Computed values

At the DFT (r2SCAN) level, the Cu-Al compound CuAl4 (space group P4/nmm, tetragonal) shows a unit cell volume (30 atoms) of 453.6 Å³. According to r²SCAN+rVV10, As24 Cd15 Ni1 P8 Sn16 (space group P1, triclinic) has a volume of the unit cell (64 atoms) of 1723 Å³ and a volume per atom of 26.92 Å³.